Computed values

formula; symmetry; case; functional; remark; result
BaTiTeO₆; P312, #149; electron transport; r²SCAN with spin–orbit coupling; -; "absolute Seebeck coefficient S(T = 600 K) at doping level N = 1e+18 cm⁻³ -612 uV/K; absolute Seebeck coefficient S(T = 600 K) at doping level N = 1e+19 cm⁻³ -414 uV/K; absolute Seebeck coefficient S(T = 600 K) at doping level N = 1e+20 cm⁻³ -225 uV/K; absolute Seebeck coefficient S(T = 600 K) at doping level N = 1e+21 cm⁻³ -71 uV/K"
chalcopyrite copper indium ditelluride; -; valence-band holes; HSE06 with spin–orbit coupling; -; "absolute Seebeck coefficient S(T = 600 K) at doping level N = 1e+18 cm⁻³ 530 uV/K; absolute Seebeck coefficient S(T = 600 K) at doping level N = 1e+19 cm⁻³ 334 uV/K; absolute Seebeck coefficient S(T = 600 K) at doping level N = 1e+20 cm⁻³ 156 uV/K; absolute Seebeck coefficient S(T = 600 K) at doping level N = 1e+21 cm⁻³ 55 uV/K"
CaAl2Si2-type BaCd₂As₂; -; electron transport; r²SCAN with spin–orbit coupling; The undoped crystal's own electrons and holes change the coefficient by 10 μV/K or more up to 10¹⁸ per cm³ at 900 K, and the second set's often at heavier doping and lower temperature too. Those values hang on the gap, and on giving electrons and holes the same relaxation time. r2SCAN usually makes a gap too narrow. HSE06 gives these bands a gap of 0.88 eV; "absolute Seebeck coefficient S(T = 600 K) at doping level N = 1e+18 cm⁻³ -454 uV/K; absolute Seebeck coefficient S(T = 600 K) at doping level N = 1e+19 cm⁻³ -259 uV/K; absolute Seebeck coefficient S(T = 600 K) at doping level N = 1e+20 cm⁻³ -90 uV/K"
BiSc3(BO3)4; R32; holes; HSE06 with spin–orbit coupling; -; "absolute Seebeck coefficient S(T = 600 K) at doping level N = 1e+18 cm⁻³ 751 uV/K; absolute Seebeck coefficient S(T = 600 K) at doping level N = 1e+19 cm⁻³ 553 uV/K; absolute Seebeck coefficient S(T = 600 K) at doping level N = 1e+20 cm⁻³ 355 uV/K; absolute Seebeck coefficient S(T = 600 K) at doping level N = 1e+21 cm⁻³ 161 uV/K"
NaAlSe₂; I4/mcm, #140; valence-band holes; r²SCAN with spin–orbit coupling; -; "absolute Seebeck coefficient S(T = 600 K) at doping level N = 1e+18 cm⁻³ 699 uV/K; absolute Seebeck coefficient S(T = 600 K) at doping level N = 1e+19 cm⁻³ 501 uV/K; absolute Seebeck coefficient S(T = 600 K) at doping level N = 1e+20 cm⁻³ 307 uV/K; absolute Seebeck coefficient S(T = 600 K) at doping level N = 1e+21 cm⁻³ 129 uV/K"
SnGeO₄; Cmmm, #65; valence-band holes; r²SCAN with spin–orbit coupling; -; "absolute Seebeck coefficient S(T = 600 K) at doping level N = 1e+18 cm⁻³ 636 uV/K; absolute Seebeck coefficient S(T = 600 K) at doping level N = 1e+19 cm⁻³ 438 uV/K; absolute Seebeck coefficient S(T = 600 K) at doping level N = 1e+20 cm⁻³ 246 uV/K; absolute Seebeck coefficient S(T = 600 K) at doping level N = 1e+21 cm⁻³ 94 uV/K"
HoMgIn; P-62m, #189; electron transport; HSE; -; "absolute Seebeck coefficient S(T = 600 K) at doping level N = 1e+18 cm⁻³ -22 uV/K; absolute Seebeck coefficient S(T = 600 K) at doping level N = 1e+19 cm⁻³ -22 uV/K; absolute Seebeck coefficient S(T = 600 K) at doping level N = 1e+20 cm⁻³ -22 uV/K; absolute Seebeck coefficient S(T = 600 K) at doping level N = 1e+21 cm⁻³ -23 uV/K"
Ba₃Mg₂Cu₂P₄; P-3m1, #164; valence-band holes; r²SCAN with spin–orbit coupling; The undoped crystal's own electrons and holes change the coefficient by 10 μV/K or more up to 10¹⁸ per cm³ at 300 K, up to 10¹⁹ at 600 K and up to 10²⁰ at 900 K, and the second set's often at heavier doping and lower temperature too. Those values hang on the gap, and on giving electrons and holes the same relaxation time. r2SCAN usually makes a gap too narrow. HSE06 gives these bands a gap of 0.72 eV; "absolute Seebeck coefficient S(T = 600 K) at doping level N = 1e+18 cm⁻³ 92 uV/K; absolute Seebeck coefficient S(T = 600 K) at doping level N = 1e+19 cm⁻³ 203 uV/K; absolute Seebeck coefficient S(T = 600 K) at doping level N = 1e+20 cm⁻³ 143 uV/K; absolute Seebeck coefficient S(T = 600 K) at doping level N = 1e+21 cm⁻³ 54 uV/K"
BaSrMgBi₂; Cmc2₁, #36; electron transport; HSE06 with spin–orbit coupling; -; "absolute Seebeck coefficient S(T = 600 K) at doping level N = 1e+18 cm⁻³ -253 uV/K; absolute Seebeck coefficient S(T = 600 K) at doping level N = 1e+19 cm⁻³ -265 uV/K; absolute Seebeck coefficient S(T = 600 K) at doping level N = 1e+20 cm⁻³ -106 uV/K"
Ca₂ZnN₂; I4/mmm, #139; valence-band holes; r²SCAN with spin–orbit coupling; The undoped crystal's own electrons and holes change the coefficient by 10 μV/K or more up to 10¹⁹ per cm³ at 900 K, and the second set's often at heavier doping and lower temperature too. Those values hang on the gap, and on giving electrons and holes the same relaxation time. r2SCAN usually makes a gap too narrow. HSE06 gives these bands a gap of 1.63 eV; "absolute Seebeck coefficient S(T = 600 K) at doping level N = 1e+18 cm⁻³ 686 uV/K; absolute Seebeck coefficient S(T = 600 K) at doping level N = 1e+19 cm⁻³ 490 uV/K; absolute Seebeck coefficient S(T = 600 K) at doping level N = 1e+20 cm⁻³ 294 uV/K; absolute Seebeck coefficient S(T = 600 K) at doping level N = 1e+21 cm⁻³ 116 uV/K"
Na₂TiO₃; C2/c, #15; electron transport; HSE06 with spin–orbit coupling; -; "absolute Seebeck coefficient S(T = 600 K) at doping level N = 1e+18 cm⁻³ -732 uV/K; absolute Seebeck coefficient S(T = 600 K) at doping level N = 1e+19 cm⁻³ -534 uV/K; absolute Seebeck coefficient S(T = 600 K) at doping level N = 1e+20 cm⁻³ -337 uV/K; absolute Seebeck coefficient S(T = 600 K) at doping level N = 1e+21 cm⁻³ -153 uV/K"
selenious anhydride; P4₂/mbc, #135; valence-band holes; HSE06 with spin–orbit coupling; -; "absolute Seebeck coefficient S(T = 600 K) at doping level N = 1e+18 cm⁻³ 716 uV/K; absolute Seebeck coefficient S(T = 600 K) at doping level N = 1e+19 cm⁻³ 518 uV/K; absolute Seebeck coefficient S(T = 600 K) at doping level N = 1e+20 cm⁻³ 322 uV/K; absolute Seebeck coefficient S(T = 600 K) at doping level N = 1e+21 cm⁻³ 147 uV/K"